Computed values

According to DFT (PBE), lithium iodide (I-43m) has a total magnetic moment per atom of 0.00 μB per atom.
At the DFT (r2SCAN) level, Mg4Mn2GeO8 (I4/mmm) shows a total magnetic moment per atom of 0.00 μB per atom.
At the r2SCAN+U level, LiCoF6 (R-3) shows a total magnetic moment per atom of 0.00 μB per atom.
At the HSEsol level, SrCaIn4P4 (P-3m1) shows a total magnetic moment per atom of 0.00 μB per atom.
According to r2SCAN+rVV10, CuIn5Po8 (P-42m) has a total magnetic moment per atom of 0.00 μB per atom.
At the DFT (PBEsol) level, zinc selenite (P21/c) shows a total magnetic moment per atom of 0.00 μB per atom.
According to r2SCAN+rVV10, RbTh2Se6 (Immm) has a total magnetic moment per atom of 0.00 μB per atom.
At the r2SCAN+D4 level, Li2Y2HgTeSe4 (R3m) shows a total magnetic moment per atom of 0.00 μB per atom.
According to DFT (r2SCAN), ZrTiN2 (R-3m) has a total magnetic moment per atom of 0.00 μB per atom.
According to r2SCAN+U, Mo7O(P2O7)6 (P1) (remark: the magnetic order is undecided) has a total magnetic moment per atom of 0.00 μB per atom.
At the DFT (r2SCAN) level, Cu3MgS8 (R-3) shows a total magnetic moment per atom of 0.00 μB per atom.
At the DFT (PBE) level, K2MnVF6 (Fm-3m) shows a total magnetic moment per atom of 0.20 μB per atom.
At the DFT (r2SCAN) level, Sc2TiPt3 (Immm) shows a total magnetic moment per atom of 0.00 μB per atom.
At the DFT (r2SCAN) level, AgFe3Se5 (C2221) shows a total magnetic moment per atom of 0.00 μB per atom.
According to r2SCAN+rVV10, Sr2ScRuO6 (P21/c) has a total magnetic moment per atom of 0.00 μB per atom.
At the r2SCAN+rVV10 level, Na2BeSe2 (Ibam) shows a total magnetic moment per atom of 0.00 μB per atom.